Al5GaSb4As2 (space group P-4m2, tetragonal) was studied in r²SCAN+rVV10, where its unit cell volume (12 atoms) equals 321.4 Å³. Within PET-OMAD-S (machine-learned potential), ZnCuPtHf (space group F-43m, cubic) is found to have a unit cell volume of 243.0 Å³ and a number of formula units Z of 4. LaPtSi2 (space group Cmcm) was studied in r2SCAN, where its unit cell volume (Z = 4) equals 315.0 Å³. BiGa (space group P4/mmm, tetragonal) was studied in PBE, where its unit cell volume (2 atoms) equals 53.44 Å³. Within PET-OMat-S (machine-learned potential), HfTaCSi (space group R3m) is found to have a unit cell volume (hexagonal axes, 12 atoms) of 177.8 Å³ and a volume per atom of 14.82 Å³. Within r2SCAN, Ru3Cu5Ni4 (space group P3m1, trigonal) is found to have a unit cell volume of 143.5 Å³ and a number of formula units Z of 1. Within rev-vdW-DF2, In5SbSe9 (space group P31m, trigonal) is found to have a unit cell volume (Z = 1) of 397.7 Å³ and a volume per atom of 26.51 Å³. Mg2S2Cl3 (space group P-1, triclinic) was studied in r2SCAN, where its unit cell volume equals 715.7 Å³, its number of formula units Z equals 4 and its volume per atom equals 25.56 Å³.